Calculated properties

(1 0 0)-oriented CrO2F2 surface (P21/c), top layer F, then F and Cr, from the bulk band edges by HSE -> conduction band minimum below the vacuum level 5.7 eV